Calculated properties

## BaAg2SnSe3Te (P1)
r2SCAN results
volume of the conventional unit cell (Z = 1): 241.1 Å³

## V2Mo2O11 (C2/m)
r2SCAN+rVV10 results
cell volume: 396.6 Å³
number of formula units Z: 2

## LiNbO2S (Cc)
SevenNet-l3i5 (machine-learned potential) results
unit-cell volume: 277.6 Å³
number of formula units Z: 4
volume per atom: 13.88 Å³

## LuY (Pm-3m)
PBE results
unit-cell volume: 62.39 Å³
number of atoms in the cell: 2
volume per atom: 31.20 Å³

## AlB3N2Sb2 (Pmm2)
rVV10 results
unit cell volume: 141.9 Å³
number of atoms in the cell: 8

## K2Sb2SSe3 (P1)
LDA results
cell volume: 235.7 Å³
number of formula units Z: 1

## InBAl2N4 (Pmm2)
PET-OMAD-S (machine-learned potential) results
conventional cell volume (Z = 1): 84.30 Å³

## CaMnF4 (C2/c)
r2SCAN+U results
unit-cell volume: 313.4 Å³
number of formula units Z: 4
volume per atom: 13.06 Å³

## LiDyTi2O6 (Pmc2_1)
r2SCAN results
unit-cell volume (Z = 2): 216.0 Å³

## ThV(BO3)2 (R-3)
r2SCAN+U results
unit cell volume (hexagonal axes): 343.8 Å³
number of atoms in the cell: 30

## polar orthorhombic zirconium dioxide
LAK results
volume of the unit cell: 141.0 Å³
number of formula units Z: 4
volume per atom: 11.75 Å³

## MgAg2In (Fm-3m)
PBE results
cell volume (Z = 4): 310.1 Å³
volume per atom: 19.38 Å³

## HfTiNS (R3m)
LDA results
unit cell volume (hexagonal axes): 151.6 Å³
number of formula units Z: 3

## PtNi2CoAl2 (P4mm)
PET-OMat-S (machine-learned potential) results
volume of the unit cell: 74.34 Å³
number of formula units Z: 1
volume per atom: 12.39 Å³

## Cd4S3Te (Pmm2)
Stillinger-Weber (force field) results
volume of the conventional unit cell: 215.1 Å³
number of atoms in the cell: 8

## Au3SbSe4 (I-42m)
HISS results
unit-cell volume (16 atoms): 425.9 Å³

## La4SbAsSe2 (P2/m)
r2SCAN+rVV10 results
unit cell volume: 241.0 Å³
number of atoms in the cell: 8

## H2ZrMoO6 (R-3)
PET-OMAD-S (machine-learned potential) results
cell volume V (hexagonal axes): 270.0 Å³
number of formula units Z: 3

## Ag2O (Pnma)
r2SCAN results
unit-cell volume: 173.2 Å³
number of atoms in the cell: 12

## ferric phosphate (C2)
r2SCAN+U results
unit-cell volume (Z = 4): 393.6 Å³
volume per atom: 16.40 Å³

## Heusler Ni2NbGa
vdW-DF3-opt2 results
unit-cell volume: 210.7 Å³
number of atoms in the cell: 16

## Rh2O3 (R-3c)
r2SCAN results
unit cell volume (hexagonal axes): 317.4 Å³
number of formula units Z: 6
volume per atom: 10.58 Å³

## Mg9Te2SeC9 (P-62m)
PBEsol results
unit cell volume: 316.0 Å³
number of formula units Z: 1
volume per atom: 15.05 Å³

## NbRhZn2 (F-43m)
r2SCAN results
unit-cell volume (16 atoms): 234.6 Å³